According to r2SCAN, CaCu2LaO5 [P4/mmm] has an average Bader charge of Ca of 1.57 e, an average Bader charge of La of 2.17 e, an average Bader charge of Cu of 1.19 e and an average Bader charge of O of -1.23 e.

At the r2SCAN+U+rVV10 level, Br8Na3Tl3V [R-3m] shows an asymptotic Curie temperature of -1.3 K.